{"compound": "Heusler ScCu2Ga", "space_group": "Fm-3m", "method": "GGA-PBEsol", "magnetization M [μB per atom]": 0.00}
{"compound": "lanthanum nickel platinum boride (LaNi3PtB)", "space_group": "P6/mmm, hexagonal", "method": "r²SCAN", "remark": "metallic, and in good metals electrons carry most of the heat", "bulk-to-shear modulus ratio": 2.46, "longitudinal sound velocity [km s⁻¹]": 4.97, "transverse sound velocity [km s⁻¹]": 2.55, "mean sound velocity v_m [km s⁻¹]": 2.86, "Θ_D [K]": 355, "κ_ph,min [W/m-K]": 0.97}
{"compound": "La5Os2O12", "space_group": "C2/m", "method": "r²SCAN", "electron DOS mass m_de [m_0]": 8.1, "effective density of states at the conduction band edge at 300 K [cm⁻³]": 5.8e+20, "energy offset of the next same-spin conduction band [eV]": 0.20, "effective mass (holes) [m_0]": 7.0, "density-of-states mass m_d* for holes [m_0]": 5.6, "hole effective density of states (Nv) at 300 K [cm⁻³]": 3.3e+20}
{"compound": "GaIrCl6", "space_group": "C2", "method": "r²SCAN+rVV10", "E above hull [meV per atom]": 0.0, "cohesive energy [eV per atom]": 3.41, "D_calc [g/cm³]": 4.38, "ΔH_f (incl. SOC) [eV per atom]": -1.100}
{"compound": "L12 Fe3Pt", "space_group": "Pm-3m, cubic", "system": "+1.5% uniaxial strain along [110]", "method": "PBEsol+DMFT", "max. long-lived d moment (PM state) [Bohr magnetons]": 2.304, "largest equal-time local magnetic moment of any d shell [Bohr magnetons]": 2.652}
{"compound": "GaBN2", "space_group": "P-6m2, hexagonal", "method": "BEEF-vdW", "remark": "doubtful: it relaxed to a cell whose proportions differ from the given one's by over 8%", "bulk modulus K [GPa]": 74}
{"compound": "H-LaBO3", "space_group": "P21/m", "system": "interstitial H", "method": "DD-RSH-CAM", "(+/-) charge transition level above the VBM [eV]": 4.74, "(+/-) charge transition level below the CBM [eV]": 3.38}
{"compound": "ordered CeGa0.5Al2.5", "space_group": "Amm2, orthorhombic", "method": "r²SCAN", "nearest-neighbour spacing d(Al–Al) [Å]": 2.73, "minimum Ga–Al interatomic distance [Å]": 2.74, "minimum Ce–Al interatomic distance [Å]": 3.15, "minimum Ce–Ga interatomic distance [Å]": 3.15}
{"compound": "intermetallic HfAu2Zn8", "space_group": "Immm, orthorhombic", "method": "r²SCAN", "Fermi-level DOS projected onto Hf 5d orbitals (per eV per Hf atom)": 0.96, "Fermi-level DOS projected onto Au 5d orbitals (per eV per Au atom)": 0.081, "Fermi-level DOS projected onto Zn 3d orbitals (per eV per Zn atom)": 0.007}
{"compound": "amorphous Ge50Se30Si20", "method": "r²SCAN", "remark": "a learned potential made the glass", "static dielectric constant": 16.8}
{"compound": "Sc6Co16Si7", "space_group": "Fm-3m", "method": "r²SCAN", "largest atomic magnetic moment [Bohr magnetons]": 1.24, "net magnetization [T]": 0.00, "modulus of the electron spin polarization P(E_F) [%]": 0.00, "lowest energy among non-FM spin configurations, referenced to FM [meV per magnetic atom]": -17}
{"compound": "RaCo(SO4)2", "space_group": "P-1, triclinic", "method": "r²SCAN+U", "effective mass of holes at 4° to the b-axis [m_0]": 20}